Calculated properties

Task: estimate the r²SCAN result for Ir6ScZr in P4/mmm, No. 123.
Answer: DOS at the Fermi level 1.00 per eV per atom

Task: estimate the r²SCAN shifted to the HSE06 gap result for CuScSe2SnTe in Cmcm, No. 63.
Answer: calculated energy difference ΔE (absorption onset minus band gap) 1.18 eV, lowest photon energy with direct absorption coefficient α_dir ≥ 10 μm⁻¹ 1.96 eV, α at 589 nm (direct transitions only) 23 per μm and theoretical maximum power conversion efficiency of a 0.5 μm thick solar cell from direct absorption 4.0 %